thallium manganese chloride (Tl5MnCl8) [Cmmm]
functional: r2SCAN+U+rVV10
volume of the unit cell: 973.3 Å³
number of formula units Z: 2

indium boride (In9B) [P-1]
functional: r2SCAN
volume of the unit cell (Z = 8): 1996 Å³

radium strontium molybdenum oxide (Ra2SrMoO6) [C2/m]
functional: r2SCAN
volume of the unit cell: 326.4 Å³
number of atoms in the cell: 20

ZrO2 [P42/nmc]
functional: r2SCAN
volume of the unit cell (6 atoms): 67.80 Å³
volume per atom: 11.30 Å³

Cd4ZnS5 [Imm2]
functional: r2SCAN
volume of the unit cell: 483.1 Å³
number of formula units Z: 2

ZnGeP2 [P-4m2]
functional: PBEsol
volume of the unit cell (Z = 1): 78.67 Å³

CuZrF6 [C2/m]
functional: r2SCAN
volume of the unit cell (16 atoms): 253.5 Å³

defect chalcopyrite ZnGa2Te4 [I-4]
functional: SevenNet-l3i5 (machine-learned potential)
volume of the unit cell (Z = 2): 443.2 Å³
volume per atom: 31.66 Å³